Simulation summary

R-3m PtCoO2(0001) on Fm-3m CaF2(111)
functional: r²SCAN+rVV10 with HSE06 band edges
remark: this method failed a lab check: a barrier's change between two metals on one substrate
Schottky barrier height for electrons: 3.23 eV
Schottky barrier height for holes: 6.26 eV

P63/mmc Ti3AlC2(0001) on Pnma YAlO3(001), fit 2
functional: r²SCAN+rVV10 with HSE06 band edges
remark: this method failed a lab check: a barrier's change between two metals on one substrate
Schottky barrier height for electrons: 2.40 eV
Schottky barrier height for holes: 4.95 eV